Simulation summary

When ordered Hf₀.₅Zr₀.₅As₀.₅P₀.₅ in P6̄m2, no. 187 is calculated with r²SCAN, the G is 84.3 GPa, the Young's modulus (Y) is 210 GPa, the Poisson ratio is 0.25, the density ρ is 8.17 g/cm3, the bulk modulus under hydrostatic loading is 139 GPa and the AU is 0.62.
We ran r²SCAN on Ca₅PtAu₄ in P4/mmm, no. 123 and found that its G is 25.3 GPa, its Young's modulus (Y) is 66.4 GPa, its Poisson ratio is 0.31, its density ρ is 8.57 g/cm3, its bulk modulus under hydrostatic loading is 59.1 GPa and its AU is 0.07.
When ZnMoN₂ in P6₃mc, no. 186 is calculated with r²SCAN, the G is 112 GPa and the Young's modulus (Y) is 294 GPa.
We ran r2SCAN+rVV10 on TiTeSe in P2/m, no. 10 and found that its G is 20.6 GPa, its Young's modulus (Y) is 50.7 GPa, its Poisson ratio is 0.23, its density ρ is 5.67 g/cm3, its bulk modulus under hydrostatic loading is 27.0 GPa and its AU is 2.2. In the lab, TiTeSe (CdI2 type, P-3m1) shows a density of 5.79 g/cm³ (X-ray diffraction).
We ran r²SCAN on CaHf₄N₅ in I4/m, no. 87 and found that its G is 175 GPa and its Young's modulus (Y) is 425 GPa.
We ran r2SCAN+rVV10 on RbAuI₆ in P1̄, no. 2 and found that its G is 4.3 GPa, its Young's modulus (Y) is 11.3 GPa, its Poisson ratio is 0.32, its density ρ is 5.30 g/cm3, its bulk modulus under hydrostatic loading is 9.6 GPa and its AU is 9.9.
We ran r²SCAN on Zr₄CuSi in P4/mcc, no. 124 and found that its G is 40 GPa and its Young's modulus (Y) is 107 GPa.
We ran r2SCAN+rVV10 on CuPdSe₂Cl in Pnma, no. 62 and found that its G is 29 GPa and its Young's modulus (Y) is 78 GPa.
We ran r²SCAN on LaPd₃Ga₂ in P6/mmm, no. 191 and found that its G is 51.8 GPa, its Young's modulus (Y) is 137 GPa, its Poisson ratio is 0.32, its density ρ is 9.04 g/cm3, its bulk modulus under hydrostatic loading is 125 GPa and its AU is 0.05.
When SrCa₂GeS₄ in Cm, no. 8 is calculated with r2SCAN+rVV10, the G is 29 GPa and the Young's modulus (Y) is 73 GPa.
When Co₆O₇ in C2/m, no. 12 is calculated with r2SCAN+U+rVV10, the G is 47 GPa and the Young's modulus (Y) is 127 GPa.
When CoCrTe4 in P2/m is calculated with r2SCAN+rVV10, the G is 17.5 GPa, the Young's modulus (Y) is 46.6 GPa, the Poisson ratio is 0.33, the density ρ is 7.09 g/cm3, the bulk modulus under hydrostatic loading is 42.1 GPa and the AU is 1.9.